First-principles data

formula & space group & functional & remark & result \\
\hline
Sr$_{3}$WO$_{6}$ & R$\bar{3}$ & DFT (r2SCAN) & - & volume of the unit cell (hexagonal axes) 966.9 Å³; number of formula units Z 6; volume per atom 16.11 Å³ \\
Sr$_{3}$PtAl$_{2}$InSn$_{2}$ & Amm2 & DFT (r2SCAN) & - & unit cell volume 469.4 Å³; number of formula units Z 2 \\
In4Ga2Sb3As3 & P-4m2 & DFT (r2SCAN) & - & unit cell volume (12 atoms) 356.8 Å³ \\
Pd3Pb & Pm-3m & BEEF-vdW & - & unit cell volume 71.76 Å³; number of formula units Z 1 \\
AgCl & R3m & DFT (PBEsol) & - & unit cell volume (hexagonal axes) 611.8 Å³; number of formula units Z 12 \\
K2ScU3O11 & C2/c & r2SCAN+U & - & unit cell volume (68 atoms) 998.9 Å³ \\
Tl$_{3}$AsTe$_{3}$ & R3m & r2SCAN+rVV10 & - & cell volume (hexagonal axes, 21 atoms) 704.1 Å³ \\
Au$_{5}$InF$_{8}$ & R$\bar{3}$m & DFT (r2SCAN) & - & cell volume V (hexagonal axes) 667.9 Å³; number of atoms in the cell 42; volume per atom 15.90 Å³ \\
Au$_{2}$AgSb & P4/mmm & DFT (PBEsol) & - & volume of the unit cell 75.47 Å³; number of formula units Z 1 \\
VMn$_{2}$Zn & P4/mmm & SevenNet-0 (machine-learned potential) & doubtful: it relaxed to a cell whose proportions differ from the given one's by over 8% & unit cell volume (Z = 1) 50.56 Å³ \\
In$_{3}$Ga$_{5}$N$_{8}$ & Pm & MACE-MPA-0 (machine-learned potential) & - & cell volume V 210.4 Å³; number of atoms in the cell 16 \\
Y$_{2}$CuAgSn & Pm & DFT (r2SCAN) & - & cell volume (5 atoms) 112.6 Å³; volume per atom 22.51 Å³ \\
Ta5Ti & P-6m2 & EAM (force field) & - & unit cell volume (6 atoms) 105.4 Å³ \\
MgHg$_{3}$Se$_{4}$ & C2/m & DFT (r2SCAN) & - & unit cell volume (16 atoms) 393.1 Å³ \\
Nb$_{3}$ZrO$_{8}$ & Pmm2 & MACE-MPA-0 (machine-learned potential) & - & cell volume V (Z = 1) 134.5 Å³ \\
Al$_{5}$N$_{6}$ & Imm2 & DFT (r2SCAN) & - & unit cell volume (44 atoms) 512.6 Å³ \\